Calculated properties

With r²SCAN+U, we obtain for orthorhombic MnSbO4 in No. 65 a mean onsite force constant of the manganese atoms of 306 N/m, a mean onsite force constant of the antimony atoms of 578 N/m and a mean onsite force constant of the oxygen atoms of 242 N/m.
With r2SCAN, we obtain for orthorhombic LaTiN2 in No. 59 a wavelength of the reflectance dip of 510 nm and a reflectivity at the dip wavelength of 15 %.
With PBE0, we obtain for fluorine on the oxygen site adjacent to a silicon-on-hafnium antisite in zircon-type HfSiO4 an E_b (energy cost of separating the pair) for (F(O)-Si(Hf))[2+] from F(O)[+] + Si(Hf)[+] of 0.78 eV, an E_b (energy cost of separating the pair) for (F(O)-Si(Hf))[+] from F(O)[+] + Si(Hf)[0] of 0.99 eV, an E_b (energy cost of separating the pair) for (F(O)-Si(Hf))[0] from F(O)[+] + Si(Hf)[-] of 1.57 eV and an E_b (energy cost of separating the pair) for (F(O)-Si(Hf))[-] from F(O)[+] + Si(Hf)[2-] of 1.88 eV.
Calculations on tetragonal Li2ZnGeTe4 in No. 121 with PET-MAD-S 1.6 (machine-learned potential) yield a min. optical phonon freq. at Γ (imag. as negative) of 59.09 cm-1.
With r2SCAN, we obtain for cubic SrLaIr4 in No. 216 a principal EFG component V_zz at the Sr site of 0.00 ×10²¹ V/m² and a principal EFG component V_zz at the La site of 0.00 ×10²¹ V/m².
With r2SCAN, we obtain for orthorhombic Zr4CuGa3 in No. 25 a zirconium 4d occupation number per atom of 3.0, a mean energy of the filled zirconium 4d states measured from the Fermi level of -1.48 eV, a copper 3d occupation number per atom of 9.6, a mean energy of the filled copper 3d states measured from the Fermi level of -3.39 eV, a gallium 4s occupation number per atom of 1.1 and a mean energy of the filled gallium 4s states measured from the Fermi level of -6.57 eV.
With r2SCAN, we obtain for orthorhombic La8Al2Sn in No. 71 a La-5d N(E_F) per eV per La atom of 1.12, a La-4f N(E_F) per eV per La atom of 0.13, an Al-3p N(E_F) per eV per Al atom of 0.38, a Sn-5s N(E_F) per eV per Sn atom of 0.035 and a Sn-5p N(E_F) per eV per Sn atom of 0.32.
Calculations on monoclinic HfZrTiNi3PdAs4 in No. 6 with r2SCAN yield a N(E_F) of 0.19 per eV per atom.
Calculations on monoclinic Er2OBr3 in No. 12 with r²SCAN+rVV10 (remark: 4f levels left out) yield a calculated bandgap of 1.2 eV.
Calculations on cubic Xe in No. 229 with HSE06+BSE yield a binding energy of the first direct exciton of 1.547 eV, a photon energy of the first optically allowed exciton resonance of 5.832 eV and a n_BSE(589 nm) of 1.592. In experiments on Xe (solid, Fm-3m), the exciton binding energy is 1 eV (Frenkel exciton, gap minus lowest exciton energy) and the refractive index is 1.443 (at 546.1 nm, solid at the triple point).
With r2SCAN, we obtain for monoclinic Na3Ce2ScS6 in No. 12 an effective density of states in the valence band at room temperature of 1.3e+21 per cm³, an energy offset ΔE to the next same-spin valence band of 0.00 eV and an energy distance to the opposite-spin VBM of 2.05 eV.
With r²SCAN+D3(BJ), we obtain for tetragonal CuH4WNS4 in No. 82 a min. optical phonon freq. at Γ (imag. as negative) of -187.2 cm-1.
Calculations on holes in triclinic Bi3InTa4O16 in No. 1 with HSE06+SOC yield a 300 K Seebeck coefficient when doped to 1e+18 carriers per cubic centimeter of 653 uV/K, a 300 K Seebeck coefficient when doped to 1e+19 carriers per cubic centimeter of 454 uV/K, a 300 K Seebeck coefficient when doped to 1e+20 carriers per cubic centimeter of 258 uV/K and a 300 K Seebeck coefficient when doped to 1e+21 carriers per cubic centimeter of 78 uV/K.
Calculations on MgZn3S3Te in Pmn21 with PBEsol yield a harmonic average of the effective mass of holes over crystal directions of 0.441 m0, an arithmetic mean of the Voigt and Reuss shear moduli of 25.10 GPa, a modulus of elasticity (Hill average) of 66.60 GPa, a VRH Poisson's ratio of 0.327 and a polycrystalline longitudinal sound velocity of 4.828 km/s.
Calculations on triclinic Rb2Ni2USe4 in No. 2 with r²SCAN+rVV10 yield a Ni-projected spin moment magnitude from a calculation with spin-orbit coupling of 0.93 μB, a U-projected spin moment magnitude from a calculation with spin-orbit coupling of 1.90 μB and a net spin moment with SOC of 0.10 μB per formula unit.
With r2SCAN, we obtain for monoclinic LiNb3O8 in No. 15 an avg. Bader vol. (Li) of 3.3 Å^3, an avg. Bader vol. (Nb) of 9.2 Å^3 and an avg. Bader vol. (O) of 13.4 Å^3.
Calculations on rhombohedral K4RhIr3S8 in No. 166 with r2SCAN yield an Ir–S nearest-neighbor distance of 2.41 Å, a Rh–S nearest-neighbor distance of 2.42 Å and a K–S nearest-neighbor distance of 3.09 Å.
With r2SCAN, we obtain for tetragonal Ti2CuAs3 in No. 115 a mean interband ε″ (800–2500 nm) of 27.
Calculations on Ni9CdIn2 in P-3m1 with r2SCAN yield a min. optical phonon freq. at Γ (imag. as negative) of 79.69 cm-1.
Calculations on Sr2RuAlO6 in Fm-3m (+1% biaxial strain in the (001) plane) with PBEsol (remark: not the ground state) yield a min. optical phonon freq. at Γ (imag. as negative) of -42.58 cm-1.
With r2SCAN, we obtain for the (011) surface of Sr2SnMoO6 in P21/c (ending in half a plane of Sn over O) an average surface energy of the two slab faces of 0.43 J m⁻² and a half the trace of the mean surface stress tensor (tensile positive) of 0.6 N/m.
With r2SCAN, we obtain for Heusler Pd2ZrAl a free-carrier plasma frequency of 4.69 eV, a √⟨v_F²⟩ of 4.69 ×10⁵ m/s and a bulk resistivity × electron mean free path of 11.0 ×10⁻¹⁶ Ω m².
With r2SCAN, we obtain for tetragonal Zr4ZnGa in No. 124 a mean interband ε″ (800–2500 nm) of 41.
With r2SCAN, we obtain for a neutral Cu vacancy in MgCu2 in P63/mmc (site 2a at 0 0 0, Cu-rich) an unrelaxed E_form of 1.00 eV and a change in net magnetic moment of 0.0 μB.
Calculations on tetragonal V4Mn5Ru in No. 123 with r2SCAN yield a L* of 77, a CIELAB red-green coordinate a* of 0.00, a CIELAB b* of -2 and a CIELAB chroma of 2.
Calculations on cubic Cs2LiNF6 in No. 225 (9 GPa) with PBEsol yield an atomic volume of 13 Å³ per atom.
With r2SCAN, we obtain for orthorhombic YPd in No. 63 a min. optical phonon freq. at Γ (imag. as negative) of 91.49 cm-1.
With LDA, we obtain for a two-dimensional structure of tetragonal CoTe in No. 129 (number of layers: 2) a vacuum work function of 4.3 eV.
With r2SCAN, we obtain for tetragonal Li3NpO4 in No. 139 a net spin moment of 0.0 Bohr magnetons per atom.
With r2SCAN, we obtain for orthorhombic BaSrAl4O8 in No. 44 a frequency of the highest polar LO mode of 961 cm-1.
With r²SCAN+rVV10, we obtain for monoclinic Hf3VS8 in No. 12 a net spin moment of 0.1 Bohr magnetons per atom.
With r²SCAN+rVV10 shifted to the HSE06 gap, we obtain for monoclinic Cs3KNp2Te6 in No. 12 a calculated onset energy in excess of the band gap E_g of 0.12 eV, a photon energy at which the direct absorption coefficient reaches 10 μm⁻¹ of 2.05 eV, a direct absorption coefficient at 589 nm of 12 per μm and an ideal solar cell efficiency η (thickness L = 0.5 μm, direct absorption) of 25.7 %.